Computed values

crystal  space group  method  remark  net magnetic moment [μB per formula unit]
Ga₂Te₃  C222₁, no. 20  r2SCAN+rVV10  -  0.00
Mg₃N₂  R3̄c, no. 167  r2SCAN  -  0.00
SrZrAsN  P4/nmm  r2SCAN  -  0.00
Hf₂TiNb₃O₉N₃  P2₁, no. 4  HSE06  -  0.00
Sr₃ZnIrO₆  C2/c, no. 15  r2SCAN  -  1.00
ZrMo2O8  P-31c  r2SCAN+rVV10  -  0.00
NiPtAl₂  P4/mmm, no. 123  r2SCAN  -  0.00
NaLiMnI2Br2  C2  r2SCAN  another spin order may be lower  5.00
Ta2VB6  R-3m  r2SCAN  -  0.00
HfNi₇  P6̄m2, no. 187  rVV10  another spin order may be lower  1.05
Li₃NiCu₅Ge₃  P4/nmm, no. 129  r2SCAN  -  0.00
vacancy-ordered double perovskite Cs2TeCl6  Fm-3m  r2SCAN+rVV10  -  0.00
Li₈Mn₃Sn₄O₁₅  Cm, no. 8  r2SCAN+U  -  0.00
Sc₂Ni₂GeTe  P4̄m2, no. 115  PBE  -  0.00
ZnCuSi₂O₆  R3, no. 146  rMS-RPBEl  another spin order may be lower  1.0
monoclinic Gd₂W₃O₁₂  -  r2SCAN  the magnetic order is undecided  14.00